First-principles data

| Compound | Space group | System | Method | Remark | Result |
|---|---|---|---|---|---|
| chalcopyrite AlAgSe₂ | - | rhenium replacing aluminum, 1 out of 8 | HSE | - | calculated gap between filled and empty levels 1.092 eV |
| orthorhombic Sc₂Te₃ | Immm | neutral fluorine interstitial, 45-atom supercell | GGA-PBEsol | - | calculated gap between filled and empty levels 0.000 eV |
| trigonal AlInAsSb | P3m1 | neutral aluminum-on-arsenic antisite, 36-atom supercell | r²SCAN | doubtful: the moment doesn't fit the electron count, so bands are partly filled on this k-mesh | calculated gap between filled and empty levels 0.000 eV; calculated widest gap near the Fermi level 0.231 eV |
| Sr4RuGaO8 | Cmmm | neutral O vacancy (next to 1 Ru), 28-atom cell | HSE12s | not the ground state | calculated gap between filled and empty levels 1.470 eV; net spin moment of the cell 6 μB; largest spin moment on one atom 2.219 μB |
| InAlPSb | Cm | neutral Al vacancy (site 3 of 4), 32-atom cell | HSE | - | calculated gap between filled and empty levels 0.000 eV |
| triclinic SeS | P1 | chlorine replacing selenium (site 1 of 3), 1 out of 12 | evGW@r2SCAN | - | calculated gap between filled and empty levels 1.516 eV |
| Hf3Au2Al | Fd-3m | - | HSE | - | calculated gap between filled and empty levels 0.000 eV |
| trigonal K₅RbP₂ | P3m1 | germanium replacing phosphorus (next to 8 K and 3 Rb), 1 out of 6 | HSE | - | calculated gap between filled and empty levels 0.169 eV; net spin moment of the cell 1 μB; largest spin moment on one atom 0.271 μB |
| monoclinic WMgO₄ | - | titanium replacing tungsten, 1 out of 8 | HSE | - | calculated gap between filled and empty levels 2.461 eV; net spin moment of the cell 2 μB; largest spin moment on one atom 0.840 μB |
| trigonal Sn₄Ge₂STe₅ | P3m1 | neutral germanium-on-tellurium antisite (site 1 of 5), 36-atom supercell | r2SCAN+SOC | - | calculated gap between filled and empty levels 0.000 eV |
| clinopyroxene MgGeO3 | C2/c | Cu substituting for Mg (site 1 of 2), 1 in 8 | GGA-PBEsol | - | calculated gap between filled and empty levels 0.000 eV |
| InSb | - | titanium replacing indium, 1 out of 16 | SCAN | doubtful: the moment doesn't fit the electron count, so bands are partly filled on this k-mesh | calculated gap between filled and empty levels 0.000 eV |
| HfZr2Ni4Bi4 | Fmm2 | neutral Bi vacancy (8-fold site), 33-atom cell | HISS | - | calculated gap between filled and empty levels 0.290 eV; net spin moment of the cell 1 μB; largest spin moment on one atom 0.309 μB |
| PdCr₂Te₆ | - | 2D sheet | HSE | doubtful: the moment doesn't fit the electron count, so bands are partly filled on this k-mesh | calculated gap between filled and empty levels 0.000 eV; largest spin moment on one atom 3.269 μB |
| monoclinic AlGa₄In₃As₈ | Cm | neutral vacancy on the indium sublattice (site 2 of 3), 32-atom supercell | GGA-PBEsol | - | calculated gap between filled and empty levels 0.000 eV |
| Ga4BAs3Sb2 | R3m | neutral B-on-Ga antisite (site 1 of 4), 40-atom cell | BEEF-vdW | - | calculated gap between filled and empty levels 0.000 eV |
| monoclinic Al₂Ga₆NP₇ | Cm | neutral vacancy on the aluminum sublattice (site 2 of 2), 48-atom supercell | HSE | doubtful: the moment doesn't fit the electron count, so bands are partly filled on this k-mesh | calculated gap between filled and empty levels 0.000 eV; net spin moment of the cell 2 μB; largest spin moment on one atom 0.326 μB |
| monoclinic Ca₅As₄P₄ | C2/m | sulfur replacing arsenic, 1 out of 8 | LDA | - | calculated gap between filled and empty levels 0.000 eV |
| Ge2Si9C | Cm | Ga substituting for Si (site 3 of 5), 1 in 36 | BEEF-vdW | - | calculated gap between filled and empty levels 0.000 eV |
| tetragonal Sc₄Y₃N₇ | I4mm | zirconium replacing scandium (site 1 of 4), 25% Zr doping | BLYP | - | calculated gap between filled and empty levels 0.000 eV |
| orthorhombic CrIn₂TeO₈ | Cmmm | - | HSE | - | calculated gap between filled and empty levels 2.067 eV; largest spin moment on one atom 1.851 μB |
| cubic SnBaO₃ | - | sulfur replacing oxygen, 8.33% S doping | LDA | - | calculated gap between filled and empty levels 0.000 eV |